DFT results

LaNbS4 [P21/c] / r2SCAN+rVV10 / cell volume (48 atoms): 1080 Å³
In2GaB3Al2P8 [Pm, monoclinic] / DFT-r2SCAN / volume of the conventional unit cell (Z = 1): 288.1 Å³ / volume per atom: 18.01 Å³
MnCoCaGe2 [I-4m2, tetragonal] / DFT-PBEsol / unit cell volume (Z = 2): 161.8 Å³
CuRh2ScB [P4/mmm, tetragonal] / PET-MAD-S 1.6 (machine-learned potential) / conventional cell volume (Z = 1): 66.83 Å³
InAl2 [C2/m, monoclinic] / PET-OMat-S (machine-learned potential) / unit cell volume: 123.7 Å³ / number of atoms in the cell: 6
Zn4Mg4S7Se [P3m1, trigonal] / DFT-PBEsol / volume of the unit cell: 339.8 Å³ / number of atoms in the cell: 16
Ga8P4As3Sb [P3m1] / AM05 / cell volume V: 353.9 Å³ / number of formula units Z: 1 / volume per atom: 22.12 Å³
Sr2CN2F2 [P-3m1] / DFT (LDA) / volume of the unit cell: 110.7 Å³ / number of atoms in the cell: 7
BiLiO2 [R-3m, rhombohedral] / SevenNet-0 (machine-learned potential) / volume of the unit cell (hexagonal axes): 164.3 Å³ / number of atoms in the cell: 12 / volume per atom: 13.69 Å³
NbZrTi2Ge2Si6 [C222, orthorhombic] / DFT-PBE / unit cell volume (Z = 2): 372.2 Å³ / volume per atom: 15.51 Å³
B6As3PSb2 [P1] / DFT-PBEsol / volume of the conventional unit cell (Z = 1): 173.8 Å³
cubic LuH2 / DFT-PBEsol / volume of the unit cell: 121.9 Å³ / number of atoms in the cell: 12
MoC [P63/mmc] / DFT-PBEsol / volume of the unit cell (Z = 2): 41.08 Å³ / volume per atom: 10.27 Å³
Ta2TiC2 [Immm, orthorhombic] / HSEsol / volume of the unit cell (Z = 2): 123.9 Å³
K2SiH7 [R-3m, rhombohedral] / DFT-PBE / unit cell volume (hexagonal axes): 766.2 Å³ / number of formula units Z: 6
Sc4CaSb5 [Immm, orthorhombic] / r2SCAN+rVV10 / conventional cell volume: 526.4 Å³ / number of atoms in the cell: 20
ScCoRbCl6 [C2, monoclinic] / r2SCAN+U+rVV10 / volume of the unit cell: 512.5 Å³ / number of formula units Z: 2
Tl2TeI6 [P2_1/c, monoclinic] / SCAN / cell volume (Z = 2): 748.1 Å³ / volume per atom: 41.56 Å³
Pd2Zr2Li [I4/mmm, tetragonal] / DFT-r2SCAN / unit cell volume: 175.3 Å³ / number of atoms in the cell: 10
Ca4SiGeO8 [F222, orthorhombic] / DFT-HSE06 / unit cell volume (56 atoms): 761.7 Å³
Sn2LaSb [P4/mmm, tetragonal] / DFT-PBEsol / conventional cell volume: 106.8 Å³ / number of formula units Z: 1
HfO2 [P4_2/nmc, tetragonal] / DFT-PBE / conventional cell volume (Z = 2): 68.28 Å³ / volume per atom: 11.38 Å³
ScBi3S6 [Ia-3, cubic] / r2SCAN+rVV10 / unit cell volume: 2070 Å³ / number of atoms in the cell: 80 / volume per atom: 25.88 Å³
wurtzite AlAs [P63mc] / DFT-r2SCAN / unit cell volume: 91.48 Å³ / number of formula units Z: 2
calciotantite (Ta4CaO11) / r2SCAN+rVV10 / cell volume: 409.0 Å³ / number of atoms in the cell: 32
IrAs2 [P-1, triclinic] / r2SCAN+D4 / cell volume V (12 atoms): 226.8 Å³ / volume per atom: 18.90 Å³
SnMgN2 [R-3m, rhombohedral] / DFT-r2SCAN / volume of the conventional unit cell (hexagonal axes): 134.4 Å³ / number of atoms in the cell: 12 / volume per atom: 11.20 Å³
Ta2Mg2O7 [Fd-3m, cubic] / vdW-DF2 / unit-cell volume: 1125 Å³ / number of atoms in the cell: 88
Mg2Cd3S5 [R3m, rhombohedral] / PET-OMat-S (machine-learned potential) / volume of the conventional unit cell (hexagonal axes, 30 atoms): 747.4 Å³ / volume per atom: 24.91 Å³
Ga6Y [P4/nbm, tetragonal] / DFT-r2SCAN / cell volume V (Z = 2): 264.2 Å³
SiSe [Fm-3m, cubic] / BEEF-vdW / volume of the unit cell (8 atoms): 166.4 Å³
InNaCs2Br3Cl3 [Fmm2, orthorhombic] / r2SCAN+D3(BJ) / volume of the conventional unit cell: 1258 Å³ / number of formula units Z: 4